r2SCAN predicts that α-LiFeO2-type LiInO2 has a u_rms of Li along c at 298 K of 0.248 angstrom, a Li RMS displacement ⊥ c at 298 K of 0.119 angstrom, a u_rms of In along c at 298 K of 0.074 angstrom, an In RMS displacement ⊥ c at 298 K of 0.065 angstrom, a u_rms of O along c at 298 K of 0.096 angstrom and an O RMS displacement ⊥ c at 298 K of 0.085 angstrom.

r2SCAN gives tetragonal PtCrSnO6 in P42nm a u_rms of O along c at 298 K of 0.061 angstrom and an O RMS displacement ⊥ c at 298 K of 0.076 angstrom.

r2SCAN predicts that orthorhombic Cu3TaSe2S2 in Cmm2 has a √⟨u_a²⟩ of Se at 298 K of 0.092 angstrom, an rms displacement u_rms of Se along [010] at T = 298 K of 0.107 angstrom, a u_rms of Se along c at 298 K of 0.101 angstrom, a √⟨u_a²⟩ of S at 298 K of 0.104 angstrom, an rms displacement u_rms of S along [010] at T = 298 K of 0.094 angstrom and a u_rms of S along c at 298 K of 0.100 angstrom.

r²SCAN+U gives AgNiIrF6 in P-31c a u_rms of Ag along c at 298 K of 0.105 angstrom, an Ag RMS displacement ⊥ c at 298 K of 0.126 angstrom, a u_rms of Ni along c at 298 K of 0.129 angstrom, a Ni RMS displacement ⊥ c at 298 K of 0.096 angstrom, a u_rms of Ir along c at 298 K of 0.115 angstrom and an Ir RMS displacement ⊥ c at 298 K of 0.090 angstrom.

r²SCAN+rVV10 gives monoclinic IrSbS4 in C2/m a √⟨u_a²⟩ of Ir at 298 K of 0.083 angstrom, an rms displacement u_rms of Ir along [010] at T = 298 K of 0.056 angstrom, a u_rms of Ir along c at 298 K of 0.058 angstrom, a √⟨u_a²⟩ of Sb at 298 K of 0.096 angstrom, an rms displacement u_rms of Sb along [010] at T = 298 K of 0.066 angstrom and a u_rms of Sb along c at 298 K of 0.066 angstrom.

r2SCAN gives orthorhombic La2Al2GeS8 in Cmc21 a √⟨u_a²⟩ of La at 298 K of 0.093 angstrom, an rms displacement u_rms of La along [010] at T = 298 K of 0.103 angstrom, a u_rms of La along c at 298 K of 0.105 angstrom, a √⟨u_a²⟩ of Al at 298 K of 0.091 angstrom, an rms displacement u_rms of Al along [010] at T = 298 K of 0.089 angstrom and a u_rms of Al along c at 298 K of 0.101 angstrom.

r2SCAN gives α-cristobalite SiO2 in P41212 a u_rms of Si along c at 298 K of 0.088 angstrom, a Si RMS displacement ⊥ c at 298 K of 0.087 angstrom, a u_rms of O along c at 298 K of 0.117 angstrom and an O RMS displacement ⊥ c at 298 K of 0.131 angstrom.

r2SCAN gives monoclinic Na3ScCl6 in P21/c a √⟨u_a²⟩ of Na at 298 K of 0.181 angstrom, an rms displacement u_rms of Na along [010] at T = 298 K of 0.157 angstrom, a u_rms of Na along c at 298 K of 0.213 angstrom, a √⟨u_a²⟩ of Sc at 298 K of 0.123 angstrom, an rms displacement u_rms of Sc along [010] at T = 298 K of 0.114 angstrom and a u_rms of Sc along c at 298 K of 0.124 angstrom.

r²SCAN+rVV10 predicts that orthorhombic CsCuS in Cmcm has a √⟨u_a²⟩ of S at 298 K of 0.205 angstrom, an rms displacement u_rms of S along [010] at T = 298 K of 0.145 angstrom and a u_rms of S along c at 298 K of 0.146 angstrom.

r2SCAN predicts that tetragonal Mn2FeGe5 in P-4n2 has a u_rms of Mn along c at 298 K of 0.076 angstrom, a Mn RMS displacement ⊥ c at 298 K of 0.067 angstrom, a u_rms of Fe along c at 298 K of 0.073 angstrom, a Fe RMS displacement ⊥ c at 298 K of 0.069 angstrom, a u_rms of Ge along c at 298 K of 0.093 angstrom and a Ge RMS displacement ⊥ c at 298 K of 0.085 angstrom.

r2SCAN predicts that tetragonal Ra3In2O5Cl2 in I4/mmm has a u_rms of Ra along c at 298 K of 0.099 angstrom, a Ra RMS displacement ⊥ c at 298 K of 0.089 angstrom, a u_rms of In along c at 298 K of 0.076 angstrom, an In RMS displacement ⊥ c at 298 K of 0.069 angstrom, a u_rms of O along c at 298 K of 0.116 angstrom and an O RMS displacement ⊥ c at 298 K of 0.103 angstrom.

r2SCAN gives monoclinic LiLa(CN2)2 in P21/m a √⟨u_a²⟩ of C at 298 K of 0.095 angstrom, an rms displacement u_rms of C along [010] at T = 298 K of 0.096 angstrom, a u_rms of C along c at 298 K of 0.085 angstrom, a √⟨u_a²⟩ of N at 298 K of 0.107 angstrom, an rms displacement u_rms of N along [010] at T = 298 K of 0.115 angstrom and a u_rms of N along c at 298 K of 0.093 angstrom.